DFT results

InAu₂Sb (space group #187) / MACE-MPA-0 (machine-learned potential) / average volume per atom: 24 Å³/atom
Zr₂GeSiO₈ (space group #82) / r2SCAN / average volume per atom: 10 Å³/atom
Li2InRhO4 (space group P2/m) / r2SCAN / average volume per atom: 10 Å³/atom
Ge5SiC4 (space group Imm2), at 3 GPa / GFN1-xTB (tight binding) / average volume per atom: 14 Å³/atom
TiWFe₄Al₂ (space group #141) / r2SCAN / average volume per atom: 12 Å³/atom
La₆CoIr₂ (space group #14) / r2SCAN / average volume per atom: 30 Å³/atom
Y₂MnPt₇P₃ (space group #119) / r2SCAN / average volume per atom: 17 Å³/atom
In₂AlPAs₂ (space group #6), -1% uniaxial deformation along [001] / PBEsol / average volume per atom: 25 Å³/atom